Calculations on ZrRuFeSn (space group #216) with PBEsol yield a cell volume V of 249.1 Å³, a number of formula units Z of 4 and a volume per atom of 15.57 Å³.

Calculations on AsTe16Se7O56 (space group #8) with HSE06+D3 yield a cell volume V of 2392 Å³ and a number of formula units Z of 2.

With revTPSS, we obtain for Pd3P2S8 (space group #164) a cell volume V (Z = 1) of 309.9 Å³.

With PBEsol, we obtain for Nb4Mn (space group #87) a cell volume V (10 atoms) of 160.9 Å³ and a volume per atom of 16.09 Å³.

With r²SCANh, we obtain for orthorhombic OsB2 (space group Pmmn) a cell volume V (6 atoms) of 54.48 Å³.

With r²SCAN+D3(BJ), we obtain for LiCl (space group #139) a cell volume V of 154.5 Å³ and a number of formula units Z of 4.

With HISS, we obtain for CuHg2ScTe4 (space group #8) a cell volume V (Z = 2) of 521.7 Å³.

Calculations on K4ZnAs2 (space group #166) with revPBE yield a cell volume V (hexagonal axes, 21 atoms) of 803.4 Å³ and a volume per atom of 38.26 Å³.

Calculations on PSI (space group P3m1) with rev-vdW-DF2 yield a cell volume V of 73.52 Å³, a number of formula units Z of 1 and a volume per atom of 24.51 Å³.

With rev-vdW-DF2, we obtain for fangite (Tl3AsS4) a cell volume V of 887.7 Å³, a number of formula units Z of 4 and a volume per atom of 27.74 Å³.

With LDA, we obtain for PbAs2S4 (space group #166) a cell volume V (hexagonal axes) of 432.8 Å³ and a number of atoms in the cell of 21.

With PBEsol, we obtain for YGa3 (space group P63/mmc) a cell volume V (Z = 2) of 149.8 Å³.

Calculations on Al2GeSiO7 (space group #8) with PBEsol yield a cell volume V (22 atoms) of 230.9 Å³.

With PET-OMat-S (machine-learned potential), we obtain for CoMg4Zn4 (space group #174) a cell volume V of 153.8 Å³ and a number of atoms in the cell of 9.

Calculations on Zn2Al (space group I4/mmm) with r²SCAN yield a cell volume V (Z = 2) of 90.12 Å³.

With r²SCAN+rVV10, we obtain for KTl2RuCl6 (space group #59) a cell volume V (Z = 2) of 589.4 Å³ and a volume per atom of 29.47 Å³.

Calculations on C6H8CaO7 (space group C2/m) with r²SCAN+rVV10 yield a cell volume V of 836.0 Å³ and a number of atoms in the cell of 88.

Calculations on W2Mo (space group P-3m1) with EAM (force field) yield a cell volume V (Z = 1) of 47.65 Å³ and a volume per atom of 15.88 Å³.

Calculations on C10H13Cl3CoN4 (space group Cc) with r²SCAN+rVV10 yield a cell volume V (Z = 4) of 1343 Å³.

With r²SCAN+rVV10, we obtain for C15H18ClNO (space group #2) a cell volume V of 635.8 Å³, a number of formula units Z of 2 and a volume per atom of 8.830 Å³.

Calculations on Yb4Sn2O (space group #139) with r²SCAN yield a cell volume V of 348.6 Å³, a number of atoms in the cell of 14 and a volume per atom of 24.90 Å³.

With HSE06, we obtain for K2SO3 (space group #164) a cell volume V of 218.0 Å³ and a number of formula units Z of 2.

Calculations on Cs2CuBi (space group #63) with PBE yield a cell volume V (Z = 4) of 706.4 Å³.

With PET-OMat-S+D3(BJ) (machine-learned potential), we obtain for CoGa2Se4 (space group #121) a cell volume V (14 atoms) of 326.9 Å³ and a volume per atom of 23.35 Å³.